Simulation summary

| crystal | space group | functional | result |
|---|---|---|---|
| Al4Pd2RuLa | R-3m | r²SCAN | colour CIELAB (L*) 76; colour CIELAB (a*) -6; colour CIELAB (b*) 6; colour CIELAB (C*) 8 |
| RhCoYb2O6 | C2/m | HSE | sizes of the largest moments within atomic spheres (Yb) 0.98 μB |